r2SCAN gives KCuF5 (P-1) a D_calc of 3.41 g/cm³, a decomposition energy (negative if stable) of 20 meV atom⁻¹ and an atomization energy per atom of 3.19 eV/atom.
r2SCAN+rVV10 gives Cu3Ni2S12 (P2/m) a D_calc of 4.08 g/cm³, a decomposition energy (negative if stable) of 46 meV atom⁻¹, an atomization energy per atom of 3.71 eV/atom and a N(EF) of 0.33 per eV per atom.
r2SCAN predicts that LiAgZr2F11 (C2/m) has a D_calc of 4.00 g/cm³, a decomposition energy (negative if stable) of 42 meV atom⁻¹ and an atomization energy per atom of 5.05 eV/atom.
r2SCAN predicts that BaZnSi (P6_3/mmc) has a D_calc of 4.76 g/cm³ and a N(EF) of 0.206 per eV per atom.
r2SCAN predicts that MgUB2O7 (Pbcm) has a D_calc of 4.64 g/cm³, a decomposition energy (negative if stable) of -4 meV atom⁻¹ and an atomization energy per atom of 6.53 eV/atom. As measured, it has a density of 4.7 g/cm³ (orthorhombic, X-ray diffraction).
r2SCAN+D3 predicts that perovskite SrBiO3 has a D_calc of 7.47 g/cm³ and a decomposition energy (negative if stable) of -12 meV atom⁻¹.
r2SCAN+rVV10 predicts that CuNbI6 (P-1) has a D_calc of 5.43 g/cm³, a decomposition energy (negative if stable) of 21 meV atom⁻¹ and an atomization energy per atom of 2.88 eV/atom.
r2SCAN predicts that YThCo4B4 (P4/mmm) has a D_calc of 8.18 g/cm³, a decomposition energy (negative if stable) of 0 meV atom⁻¹, an atomization energy per atom of 5.88 eV/atom and a N(EF) of 0.29 per eV per atom.